Simulation summary

We ran r²SCAN on intermetallic Ir2Cu3 in R-3m, #166 and found that its shear modulus is 109 GPa and its Young's modulus is 282 GPa.
When intermetallic MgCoZn11 in C2/m, #12 is calculated with r²SCAN, the shear modulus is 29.4 GPa, the Young's modulus is 79.6 GPa, the Poisson ratio is 0.35, the density is 7.08 g/cm³, the hydrostatic bulk modulus is 90.3 GPa and the universal anisotropy index is 1.7.
We ran r²SCAN on Y10Ge3Te3 in P-62m, #189 and found that its shear modulus is 41.5 GPa, its Young's modulus is 104 GPa, its Poisson ratio is 0.25, its density is 5.92 g/cm³, its hydrostatic bulk modulus is 69.4 GPa and its universal anisotropy index is 0.08.
We ran r²SCAN on Mn4Fe2Ga3 in P-3m1 and found that its shear modulus is 45.3 GPa, its Young's modulus is 118 GPa, its Poisson ratio is 0.30, its density is 7.34 g/cm³, its hydrostatic bulk modulus is 96.3 GPa and its universal anisotropy index is 7.7.
We ran r²SCAN on YPS in Pnma and found that its shear modulus is 55.8 GPa, its Young's modulus is 137 GPa, its Poisson ratio is 0.23, its density is 4.20 g/cm³, its hydrostatic bulk modulus is 85.4 GPa and its universal anisotropy index is 0.36.
We ran r²SCAN on MnGaO3 (manganese gallium oxide) in Pmma, #51 and found that its shear modulus is 60 GPa and its Young's modulus is 153 GPa.
We ran r²SCAN on BaAg2AuIn in Imm2 and found that its shear modulus is 14.9 GPa, its Young's modulus is 41.2 GPa, its Poisson ratio is 0.38, its density is 8.68 g/cm³, its hydrostatic bulk modulus is 55.9 GPa and its universal anisotropy index is 0.57.
When intermetallic Y3In4 in R-3, #148 is calculated with r²SCAN, the shear modulus is 20.9 GPa, the Young's modulus is 56.4 GPa, the Poisson ratio is 0.35, the density is 6.58 g/cm³, the hydrostatic bulk modulus is 60.7 GPa and the universal anisotropy index is 2.0.